First-principles data

Formula, Symmetry, Method, Calculated VBM–CBM gap [eV]
In₂MgP₂, "P6₃/mmc, no. 194", AM05, 0.00
Co₂Ni₃Te₈, "C2/m, no. 12", DFT-HSE06, 0.00